We ran DFT-PBEsol on intermetallic ScRe5 (space group C2/m, #12) and found that its cell volume (Z = 2) is 180.8 Å³.
We ran DFT (r2SCAN) on intermetallic Ag3CuIn3 (space group P6_3/mmc, #194) and found that its unit cell volume is 276.1 Å³, its number of formula units Z is 2 and its volume per atom is 19.72 Å³.
When Sb (space group Pm-3m) is calculated with PBE+D3(BJ), the unit cell volume is 29.31 Å³ and the number of atoms in the cell is 1.
We ran DFT (r2SCAN) on CaOs2Ge2 (space group I4/mmm) and found that its conventional cell volume is 180.6 Å³ and its number of formula units Z is 2.
We ran SevenNet-l3i5 (machine-learned potential) on intermetallic MnFeCo3Ni3 (space group Cmmm, #65) and found that its volume of the unit cell is 349.8 Å³ and its number of atoms in the cell is 32.
When Al4N3As (space group Pmm2, #25) is calculated with DFT (r2SCAN), the conventional cell volume (Z = 1) is 101.1 Å³.
We ran PBE+D3(BJ) on TaMoS4 (tantalum molybdenum sulfide) (space group Pm, #6) and found that its unit cell volume is 106.6 Å³ and its number of formula units Z is 1.
When Ti4IrAg (space group P4/mmm) is calculated with r²SCAN-L, the conventional cell volume is 98.56 Å³ and the number of formula units Z is 1.
When InAl3AsSb3 (space group R3m) is calculated with PET-OMat-S (machine-learned potential), the unit cell volume (hexagonal axes, 24 atoms) is 717.2 Å³.
We ran DFT (r2SCAN) on Au2AlRhO4 (gold aluminum rhodium oxide) (space group P-3m1, #164) and found that its unit cell volume (8 atoms) is 95.36 Å³.
When Ga6NP5 (space group C222, #21) is calculated with PET-OMat-S (machine-learned potential), the conventional cell volume (Z = 2) is 457.8 Å³ and the volume per atom is 19.08 Å³.
We ran DFT-PBEsol on intermetallic Fe5CoPt4 (space group Pmmm, #47) and found that its unit cell volume (10 atoms) is 129.4 Å³.
When LaCrSe3 (space group Pnma) is calculated with DFT (r2SCAN), the volume of the conventional unit cell (Z = 4) is 456.2 Å³.
When Ca2YF7 (calcium yttrium fluoride) (space group P-1, #2) is calculated with DFT (r2SCAN), the cell volume V (20 atoms) is 249.8 Å³ and the volume per atom is 12.49 Å³.
When Hg4Zn2SeS2Te3 (space group Pm, #6) is calculated with PET-OMAD-S (machine-learned potential), the volume of the conventional unit cell is 336.1 Å³ and the number of atoms in the cell is 12.
We ran DFT (r2SCAN) on BaLa5Ag6 (space group Cmmm) and found that its cell volume (24 atoms) is 687.1 Å³ and its volume per atom is 28.63 Å³.
We ran r²SCAN+U on Ni2O3 (nickel oxide) (space group Cc, #9) and found that its unit cell volume (Z = 8) is 376.8 Å³ and its volume per atom is 9.420 Å³.
When Rb2CsRhF6 (rubidium cesium rhodium fluoride) (space group Fm-3m, #225) is calculated with PET-MAD-S 1.6+D3(BJ) (machine-learned potential), the unit cell volume is 821.5 Å³ and the number of formula units Z is 4.
We ran r²SCAN+rVV10 on RbSeH (space group P2_1/m, #11) and found that its unit cell volume (Z = 2) is 169.1 Å³ and its volume per atom is 28.18 Å³.
When La2NiZnSb4 (lanthanum nickel zinc antimonide) (space group P-4m2, #115) is calculated with DFT-PBE, the conventional cell volume (8 atoms) is 203.3 Å³.
When K2RuSnH6 (potassium ruthenium tin hydride) (space group Fm-3m, #225) is calculated with DFT (r2SCAN), the unit cell volume (Z = 4) is 505.2 Å³.
When TlI-type AgCl is calculated with PET-OMat-S (machine-learned potential), the cell volume (Z = 4) is 171.3 Å³.
When ScCrSi (scandium chromium silicide) (space group Pnma, #62) is calculated with DFT-PBE, the volume of the conventional unit cell is 186.5 Å³ and the number of formula units Z is 4.
When intermetallic TaCu5 (space group P6_322, #182) is calculated with EAM (force field), the unit-cell volume is 147.9 Å³ and the number of atoms in the cell is 12.
When Fe3NiSi4 (iron nickel silicide) (space group R3, #146) is calculated with DFT (LDA), the conventional cell volume (hexagonal axes, 24 atoms) is 252.3 Å³.
We ran DFT (r2SCAN) on Hf4ZrC4 (hafnium zirconium carbide) (space group C2/m, #12) and found that its cell volume V (Z = 2) is 252.7 Å³.
When KBaFe2Br8 (potassium barium iron bromide) (space group P1, #1) is calculated with r²SCAN+U+rVV10, the cell volume V is 397.2 Å³ and the number of atoms in the cell is 12.
When SrAg2S2 (strontium silver sulfide) (space group I4/mmm, #139) is calculated with DFT (r2SCAN), the conventional cell volume (10 atoms) is 214.3 Å³ and the volume per atom is 21.43 Å³.
We ran PET-OMat-S (machine-learned potential) on V2Co2SnSi (vanadium cobalt tin silicide) (space group P-4m2, #115) and found that its unit cell volume is 88.45 Å³, its number of formula units Z is 1 and its volume per atom is 14.74 Å³.
We ran DFT (r2SCAN) on intermetallic Zr6Ti2Re (space group R-3, #148) and found that its unit cell volume (hexagonal axes) is 569.2 Å³, its number of formula units Z is 3 and its volume per atom is 21.08 Å³.
When Pb2Ca2IBr7 (space group Cm) is calculated with PET-OMat-S+D3(BJ) (machine-learned potential), the unit-cell volume is 837.9 Å³ and the number of atoms in the cell is 24.
When Ta2PdSe6 (space group C2/m) is calculated with rev-vdW-DF2, the volume of the unit cell is 399.4 Å³ and the number of atoms in the cell is 18.